Calculated properties

Within r2SCAN+rVV10 shifted to the HSE06 gap, Sr(ClO4)2·9H2O in Cmcm, No. 63 is found to have a refractive index at long wavelengths of 1.52, an electronic permittivity of 2.32, a refractive index at 589 nm of 1.53, a birefringence at long wavelengths of 0.004, a birefringence at 589 nm of 0.004 and a Abbe number of 83.

Within r2SCAN+rVV10 shifted to the HSE06 gap, C14H4S12 in P-1, No. 2 is found to have a refractive index at long wavelengths of 2.18, an electronic permittivity of 4.75, a refractive index at 589 nm of 2.38, a birefringence at long wavelengths of 0.602, a birefringence at 589 nm of 0.771 and an onset of direct absorption at 1 per μm of 2.10 eV.

Experiment gives K5ThF9 (phase not stated) a refractive index of 1.403 (at 589 nm, middle principal value). K5ThF9 in Cmc21 was studied in r2SCAN shifted to the HSE06 gap, where its refractive index at long wavelengths equals 1.44, its electronic permittivity equals 2.08, its refractive index at 589 nm equals 1.45, its birefringence at long wavelengths equals 0.005, its birefringence at 589 nm equals 0.006 and its Abbe number equals 95.

Within r2SCAN+rVV10 shifted to the HSE06 gap, C14H15BrN2O2 in C2, No. 5 is found to have a refractive index at long wavelengths of 1.76, an electronic permittivity of 3.09, a refractive index at 589 nm of 1.81, a birefringence at long wavelengths of 0.214, a birefringence at 589 nm of 0.249 and a Abbe number of 20.

Within r2SCAN+U+rVV10 shifted to the HSE06 gap, Mn2ZrF8·6H2O in C2/c, No. 15 is found to have a refractive index at long wavelengths of 1.50, an electronic permittivity of 2.26, a refractive index at 589 nm of 1.51, a birefringence at long wavelengths of 0.014, a birefringence at 589 nm of 0.014 and a Abbe number of 80.

Within r2SCAN+rVV10 shifted to the HSE06 gap, PrNdGeI2 in P3m1 is found to have a refractive index at long wavelengths of 3.67, an electronic permittivity of 13.5, a refractive index at 589 nm of 2.15, a birefringence at long wavelengths of 1.123, a birefringence at 589 nm of 1.253 and an onset of direct absorption at 1 per μm of 0.69 eV.

Within r2SCAN+U shifted to the HSE06 gap, Mn3W(PO4)6 in R3, No. 146 is found to have a refractive index at long wavelengths of 1.99, an electronic permittivity of 3.96, a refractive index at 589 nm of 2.09, a birefringence at long wavelengths of 0.010, a birefringence at 589 nm of 0.012 and a Abbe number of 11.

CsNaSnBr6 in P312, No. 149 was studied in r2SCAN+rVV10 shifted to the HSE06 gap, where its refractive index at long wavelengths equals 1.74, its electronic permittivity equals 3.03, its refractive index at 589 nm equals 1.79, its birefringence at long wavelengths equals 0.003, its birefringence at 589 nm equals 0.008 and its Abbe number equals 18.

C2H6AuO2PS2 in P-1, No. 2 was studied in r2SCAN+rVV10 shifted to the HSE06 gap, where its refractive index at long wavelengths equals 1.97, its electronic permittivity equals 3.86, its refractive index at 589 nm equals 2.05, its birefringence at long wavelengths equals 0.235, its birefringence at 589 nm equals 0.354 and its Abbe number equals 12.

LiTaN2 in C2/c, No. 15 was studied in r2SCAN shifted to the HSE06 gap, where its refractive index at long wavelengths equals 2.94, its electronic permittivity equals 8.64, its refractive index at 589 nm equals 3.27, its birefringence at long wavelengths equals 0.252, its birefringence at 589 nm equals 0.340 and its onset of direct absorption at 1 per μm equals 2.64 eV.

Within r2SCAN+U shifted to the HSE06 gap, orthorhombic TbCoO3 is found to have a refractive index at long wavelengths of 2.35, an electronic permittivity of 5.53, a refractive index at 589 nm of 2.48, a birefringence at long wavelengths of 0.045, a birefringence at 589 nm of 0.056 and a Abbe number of 12.

Within r2SCAN+rVV10 shifted to the HSE06 gap, Rb2TiBr6 in Fm-3m is found to have a refractive index at long wavelengths of 2.04, an electronic permittivity of 4.17, a refractive index at 589 nm of 2.22, an onset of direct absorption at 1 per μm of 2.75 eV, a theoretical onset above band gap of 0.14 eV and an onset of direct absorption at 10 per μm of 2.98 eV.

RbGaCl4 in Pnma was studied in r2SCAN+rVV10 shifted to the HSE06 gap, where its refractive index at long wavelengths equals 1.64, its electronic permittivity equals 2.70, its refractive index at 589 nm equals 1.66, its birefringence at long wavelengths equals 0.012, its birefringence at 589 nm equals 0.012 and its Abbe number equals 47.

Na2SrV2O7 in R32, No. 155 was studied in r2SCAN shifted to the HSE06 gap, where its refractive index at long wavelengths equals 1.71, its electronic permittivity equals 2.93, its refractive index at 589 nm equals 1.75, its birefringence at long wavelengths equals 0.053, its birefringence at 589 nm equals 0.050 and its Abbe number equals 25.

AmSbO4 in P21/c, No. 14 was studied in r2SCAN shifted to the HSE06 gap, where its refractive index at long wavelengths equals 2.07, its electronic permittivity equals 4.30, its refractive index at 589 nm equals 2.18, its birefringence at long wavelengths equals 0.040, its birefringence at 589 nm equals 0.068 and its onset of direct absorption at 1 per μm equals 2.41 eV.

Within r2SCAN+rVV10 shifted to the HSE06 gap, BaAgAuSnSe4 in C2, No. 5 is found to have a refractive index at long wavelengths of 2.72, an electronic permittivity of 7.40, a refractive index at 589 nm of 3.14, a birefringence at long wavelengths of 0.255, a birefringence at 589 nm of 0.414 and an onset of direct absorption at 1 per μm of 1.95 eV.

Within r2SCAN+rVV10 shifted to the HSE06 gap, Li4RaBi2 in R-3m is found to have a refractive index at long wavelengths of 3.15, an electronic permittivity of 9.95, a refractive index at 589 nm of 4.04, a birefringence at long wavelengths of 0.152, a birefringence at 589 nm of 0.265 and an onset of direct absorption at 1 per μm of 1.23 eV.

Within r2SCAN shifted to the HSE06 gap, CsRbGa3 in I4/mmm, No. 139 is found to have a refractive index at long wavelengths of 3.87, an electronic permittivity of 15.0, a refractive index at 589 nm of 4.94, a birefringence at long wavelengths of 0.425, a birefringence at 589 nm of 0.998 and an onset of direct absorption at 1 per μm of 1.10 eV.

BaAgBiTe3 in P21/m, No. 11 was studied in r2SCAN+rVV10 shifted to the HSE06 gap, where its refractive index at long wavelengths equals 3.31, its electronic permittivity equals 11.0, its refractive index at 589 nm equals 4.33, its birefringence at long wavelengths equals 0.172, its birefringence at 589 nm equals 0.547 and its onset of direct absorption at 1 per μm equals 1.91 eV.

Within r2SCAN+U shifted to the HSE06 gap, MgCrO3 in P-1, No. 2 is found to have a refractive index at long wavelengths of 2.24, an electronic permittivity of 5.00, a refractive index at 589 nm of 2.41, a birefringence at long wavelengths of 0.345, a birefringence at 589 nm of 0.473 and an onset of direct absorption at 1 per μm of 2.44 eV.

Within r2SCAN+rVV10 shifted to the HSE06 gap, Rb2Ag2US4 in C2/m, No. 12 is found to have a refractive index at long wavelengths of 2.24, an electronic permittivity of 5.03, a refractive index at 589 nm of 2.37, a birefringence at long wavelengths of 0.170, a birefringence at 589 nm of 0.249 and an onset of direct absorption at 1 per μm of 2.61 eV.

Within r2SCAN shifted to the HSE06 gap, ScSi4B18C in C2/m, No. 12 is found to have a refractive index at long wavelengths of 3.17, an electronic permittivity of 10.1, a refractive index at 589 nm of 3.76, a birefringence at long wavelengths of 0.131, a birefringence at 589 nm of 0.147 and an onset of direct absorption at 1 per μm of 1.92 eV.

Within r2SCAN shifted to the HSE06 gap, Li3NbO4 in I-43m, No. 217 is found to have a refractive index at long wavelengths of 1.98, an electronic permittivity of 3.91, a refractive index at 589 nm of 2.02, a Abbe number of 35, an onset of direct absorption at 1 per μm of 5.54 eV and a theoretical onset above band gap of 0.03 eV.

BiInAl2S6 in C2/c, No. 15 was studied in r2SCAN shifted to the HSE06 gap, where its refractive index at long wavelengths equals 2.58, its electronic permittivity equals 6.66, its refractive index at 589 nm equals 2.79, its birefringence at long wavelengths equals 0.084, its birefringence at 589 nm equals 0.122 and its onset of direct absorption at 1 per μm equals 2.64 eV.

Within r2SCAN+rVV10 shifted to the HSE06 gap, K2MoS4 in Pnma, No. 62 is found to have a refractive index at long wavelengths of 2.39, an electronic permittivity of 5.73, a refractive index at 589 nm of 2.80, a birefringence at long wavelengths of 0.071, a birefringence at 589 nm of 0.218 and an onset of direct absorption at 1 per μm of 2.29 eV.

K2TlPdF6 in C2/m, No. 12 was studied in r2SCAN shifted to the HSE06 gap, where its refractive index at long wavelengths equals 1.79, its electronic permittivity equals 3.19, its refractive index at 589 nm equals 1.96, its birefringence at long wavelengths equals 0.046, its birefringence at 589 nm equals 0.124 and its onset of direct absorption at 1 per μm equals 2.29 eV.

LiCrHfS4 in Imma, No. 74 was studied in r2SCAN shifted to the HSE06 gap, where its refractive index at long wavelengths equals 2.65, its electronic permittivity equals 7.02, its refractive index at 589 nm equals 3.00, its birefringence at long wavelengths equals 0.048, its birefringence at 589 nm equals 0.158 and its onset of direct absorption at 1 per μm equals 2.22 eV.

Within r2SCAN shifted to the HSE06 gap, La3NbO4Se2F2 in Pnma, No. 62 is found to have a refractive index at long wavelengths of 2.29, an electronic permittivity of 5.24, a refractive index at 589 nm of 2.39, a birefringence at long wavelengths of 0.061, a birefringence at 589 nm of 0.070 and an onset of direct absorption at 1 per μm of 3.22 eV.

Within r2SCAN+rVV10 shifted to the HSE06 gap, Rb3Bi3ZrS8 in R-3m, No. 166 is found to have a refractive index at long wavelengths of 2.63, an electronic permittivity of 6.93, a refractive index at 589 nm of 2.95, a birefringence at long wavelengths of 0.362, a birefringence at 589 nm of 0.596 and an onset of direct absorption at 1 per μm of 2.79 eV.

Within r2SCAN+rVV10 shifted to the HSE06 gap, Ge2Sb2Se5 in P-3m1 is found to have a refractive index at long wavelengths of 5.41, an electronic permittivity of 29.3, a refractive index at 589 nm of 5.65, a birefringence at long wavelengths of 0.321, a birefringence at 589 nm of 1.747 and an onset of direct absorption at 1 per μm of 0.82 eV.

Within r2SCAN+rVV10 shifted to the HSE06 gap, LiTlPbCl4 in P21/m, No. 11 is found to have a refractive index at long wavelengths of 2.01, an electronic permittivity of 4.04, a refractive index at 589 nm of 2.08, a birefringence at long wavelengths of 0.097, a birefringence at 589 nm of 0.106 and a Abbe number of 22.